Simulation summary

crystal; space group; case; theory; remark; ΔEf [eV]
MnSe; I4̄m2; neutral Se self-interstitial, Se-rich environment, 32 atoms per supercell; DFT-LDA; doubtful: it includes the strain energy of another functional's geometry; 0.93